With r²SCAN, we obtain for Li5Ni3O8 (space group P-1) (remark: the magnetic order is undecided) a largest atomic moment of 1.25 μB, a magnetisation of 0.06 T, a size of the spin polarisation at Fermi level of 43 % and a lead of parallel spins over the best other order of -2 meV per magnetic atom. With r²SCAN, we obtain for FeSbO3 (space group P2/c) a largest atomic moment of 3.46 μB, a magnetisation of 0.00 T and a lead of parallel spins over the best other order of -401 meV per magnetic atom. Calculations on CuMn2O5 (space group P-1) with r2SCAN+U yield a largest atomic moment of 2.58 μB, a magnetisation of 0.72 T and a lead of parallel spins over the best other order of 10 meV per magnetic atom. Calculations on cubic HgNi4Np (space group F-43m) with r²SCAN yield a largest atomic moment of 3.06 μB, a magnetisation of 0.00 T, a size of the spin polarisation at Fermi level of 0.0 % and a lead of parallel spins over the best other order of -8 meV per magnetic atom. With r2SCAN+U, we obtain for Na2CuNiO4 (space group P2/m) (remark: the magnetic order is undecided) a largest atomic moment of 1.00 μB, a magnetisation of 0.14 T and a lead of parallel spins over the best other order of 0.0 meV per magnetic atom. With PBE, we obtain for cubic Be4CuMn (space group F-43m) a largest atomic moment of 2.93 μB, a magnetisation of 0.00 T, a size of the spin polarisation at Fermi level of 0.0 % and a lead of parallel spins over the best other order of -63 meV per magnetic atom. With PBE, we obtain for modderite (CoAs) a largest atomic moment of 0.27 μB, a magnetisation of 0.11 T, a size of the spin polarisation at Fermi level of 23 % and a lead of parallel spins over the best other order of 2 meV per magnetic atom. Calculations on trigonal Y2GdH4 (space group P3m1) with r²SCAN yield a largest atomic moment of 7.03 μB, a magnetisation of 0.90 T, a size of the spin polarisation at Fermi level of 36 % and a lead of parallel spins over the best other order of 32 meV per magnetic atom.